First-principles data

r2SCAN+rVV10 run on tetragonal C5H4CuO4 (P4_12_12) finished: electron effective mass = 21.00 mₑ
DFT (r2SCAN) run on Sc3InGaN5 (Imm2), -4.5% biaxial strain in the (001) plane, other dimensions held finished: electron effective mass = 0.34 mₑ
DFT (r2SCAN) run on Cu2(SO4)3 (R-3) finished: electron effective mass = 7.60 mₑ
optPBE-vdW run on cubic SiH4 (I-43m) finished: electron effective mass = 1.01 mₑ
DFT (r2SCAN) run on NaScTe2 (P63/mmc) finished: electron effective mass = 0.63 mₑ
DFT (r2SCAN) run on rhombohedral Mn2GaCr3Se8 (R-3m) finished: electron effective mass = 0.31 mₑ
r2SCAN+rVV10 run on thortveitite-type Mg2As2O7 (C2/m) finished: electron effective mass = 0.41 mₑ
DFT (LDA) run on 15R-ZnS (R3m), +1.5% (0001) biaxial strain finished: electron effective mass = 0.17 mₑ; vs expt.: unstrained ZnS (phase not stated): electron mass 0.27 m_e
DFT (r2SCAN) run on orthorhombic K4Mg2PbSn (Amm2) finished: electron effective mass = 0.22 mₑ
DFT (r2SCAN) run on orthorhombic ordered Al2Zr0.5Ti0.5O5 (Amm2) (remark: doubtful) finished: electron effective mass = 3.90 mₑ
DFT (r2SCAN) run on tetragonal CsRa2Nb3O10 (P4/mmm) finished: electron effective mass = 0.46 mₑ
DFT (LDA) run on triclinic C17H22B10 (P-1), at 1 GPa finished: electron effective mass = 3.83 mₑ